| Compound | Symmetry | System | Functional | Lowest q = 0 optical phonon frequency ν_opt (minus sign if imaginary) [cm⁻¹] |
|---|---|---|---|---|
| ScRhPdCd | F-43m | on the lattice of ScRhNiCd | HSE06 | 157.8 |